DFT results

compound & symmetry & theory & result \\
\hline
GeTiS2Te2 & P-3m1 & BEEF-vdW & cell volume V 148.5 Å³; number of atoms in the cell 6 \\
Ag₂TiCrS₄ & P2/m & MACE-MPA-0 (machine-learned potential) & unit cell volume (8 atoms) 157.3 Å³; volume per atom 19.67 Å³ \\
NiRuSi₄ & P4/mmm & PET-OMat-S (machine-learned potential) & unit cell volume (6 atoms) 85.74 Å³; volume per atom 14.29 Å³ \\
LuScO₃ & I4/mcm & GGA-PBE & conventional cell volume (20 atoms) 247.5 Å³ \\